Y₄P₃Bi [Pm3̄m, no. 221], under an applied pressure of 1 GPa
functional: DFT (PBEsol)
589 nm reflectivity: 37.72 %
n(589 nm): 3.127
optical extinction coefficient at a wavelength of 589 nm: 1.747
n(193 nm): 1.627
optical extinction coefficient at a wavelength of 193 nm: 2.169

HfRhIn₅ [P4/mmm, no. 123], under an applied pressure of 1 GPa
functional: r2SCAN meta-GGA
589 nm reflectivity: 53.53 %
n(589 nm): 3.300
optical extinction coefficient at a wavelength of 589 nm: 3.149
n(193 nm): 1.004
optical extinction coefficient at a wavelength of 193 nm: 2.460

TiW₃S₆Se₂ [R3̄m, no. 166]
functional: AM05
589 nm reflectivity: 33.36 %
n(589 nm): 2.103
optical extinction coefficient at a wavelength of 589 nm: 1.730
n(193 nm): 2.155
optical extinction coefficient at a wavelength of 193 nm: 1.912

LaY₂RhPd₂Si₃ [Amm2, no. 38]
functional: DFT (PBEsol)
589 nm reflectivity: 49.67 %
n(589 nm): 3.579
optical extinction coefficient at a wavelength of 589 nm: 2.734
n(193 nm): 1.481
optical extinction coefficient at a wavelength of 193 nm: 2.296